{"compound": "Ca₂CoSbO₆", "space_group": "P2₁/m", "method": "HSE06", "max abs(m) in Co atomic spheres [μB]": 3.06}